Calculated properties

CsSbCl<sub>4</sub> (space group C2/m), (001) surface | r²SCAN+rVV10 (remark: about 0.7 eV more on a face of like energy) | surface semilocal electron affinity: 1.96 eV | surface semilocal ionisation energy: 5.64 eV